First-principles data

Q: What does r²SCAN+rVV10 shifted to the HSE06 gap give for C₄H₂Ag₂O₄ (space group P2₁/c)?
A: The refractive index at 589 nm (at 30° from c) is 1.95, the refractive index at 589 nm (along b) is 1.96 and the refractive index at 589 nm (at 43° from a) is 2.21.

Q: What does r²SCAN shifted to the HSE06 gap give for TlSrIO₆ (space group P312)?
A: The refractive index at 589 nm (across c) is 1.95 and the refractive index at 589 nm (along c) is 1.85.

Q: What does r²SCAN shifted to the HSE06 gap give for LiBa2Al(CN2)4 (space group P212121)?
A: The refractive index at 589 nm (along a) is 1.84, the refractive index at 589 nm (along b) is 1.93 and the refractive index at 589 nm (along c) is 1.76.

Task: estimate the r²SCAN shifted to the HSE06 gap result for Li₄CrO₅ (space group C2/c).
Answer: refractive index at 589 nm (along b) 2.31, refractive index at 589 nm (at 29° from c) 2.31 and refractive index at 589 nm (at 21° from a) 2.72

Q: What does r²SCAN shifted to the HSE06 gap give for RbScO₂ (space group P6₃/mmc)?
A: The refractive index at 589 nm (across c) is 1.95 and the refractive index at 589 nm (along c) is 1.87.

Q: What does r²SCAN+rVV10 shifted to the HSE06 gap give for Cs₃Pb₂Br₃Cl₄ (space group Immm)?
A: The refractive index at 589 nm (along a) is 1.95, the refractive index at 589 nm (along b) is 2.10 and the refractive index at 589 nm (along c) is 1.94.

Task: estimate the r²SCAN+rVV10 shifted to the HSE06 gap result for Na₂InAlS₄ (space group I-4).
Answer: refractive index at 589 nm (across c) 2.15 and refractive index at 589 nm (along c) 2.10

Task: estimate the r²SCAN shifted to the HSE06 gap result for wurtzite-stannite Cu₂HgGeS₄ (space group Pmn2₁).
Answer: refractive index at 589 nm (along a) 2.95, refractive index at 589 nm (along b) 3.06 and refractive index at 589 nm (along c) 3.08

Q: What does r²SCAN+rVV10 shifted to the HSE06 gap give for ZnBeTe2 (space group Pmn21)?
A: The refractive index at 589 nm (along a) is 2.85, the refractive index at 589 nm (along b) is 2.90 and the refractive index at 589 nm (along c) is 2.86.

Q: What does r²SCAN shifted to the HSE06 gap+SOC give for BiIrBr₆ (space group C2)?
A: The refractive index at 589 nm (perpendicular to the ab plane) is 2.40, the refractive index at 589 nm (along b) is 2.60 and the refractive index at 589 nm (along a) is 2.62.

Task: estimate the r²SCAN shifted to the HSE06 gap result for Am(CN2)Cl (space group P21/m).
Answer: refractive index at 589 nm (at 4° from c) 2.53, refractive index at 589 nm (along b) 2.69 and refractive index at 589 nm (nearly perpendicular to the bc plane) 3.27

Q: What does r²SCAN shifted to the HSE06 gap give for Sr(N₃)Cl (space group P2₁/m)?
A: The refractive index at 589 nm (along b) is 1.66, the refractive index at 589 nm (nearly perpendicular to the ab plane) is 1.67 and the refractive index at 589 nm (at 6° from a) is 2.29.